compound  space group  theory  remark  ΔH$_f$ [eV atom⁻¹]
Hf$_2$Nb$_2$CN$_3$  P4mm  DFT (PBEsol)  -  -1.39
MgZn$_3$S$_2$Se$_2$  R3m  r2SCAN+SOC  doubtful: it includes the strain energy of another functional's geometry  -0.83